When amorphous Hf60Y30Al10 oxynitride with 50% N is calculated with r²SCAN+rVV10 (remark: a learned potential made the glass), the harmonic phonon specific heat at 500 K is 0.344 J/(g K) and the harmonic phonon specific heat at 600 K is 0.355 J/(g K).